Computed values

With PET-OMat-S (machine-learned potential), we obtain for Ga3Al3AsSb5 (Cm) a unit cell volume (24 atoms) of 698.3 Å³.

With r2SCAN, we obtain for Hf2Ta2Rh (I4/mmm) a unit cell volume (Z = 2) of 183.1 Å³.

Calculations on vanadium pentoxide (Pmmn) with PET-OMAD-S (machine-learned potential) (remark: doubtful: it relaxed to a cell whose proportions differ from the given one's by over 8%) yield a unit cell volume of 179.8 Å³ and a number of atoms in the cell of 14.

With r2SCAN, we obtain for SmRh6Ge4 (P-6m2) a unit cell volume of 170.3 Å³, a number of atoms in the cell of 11 and a volume per atom of 15.48 Å³.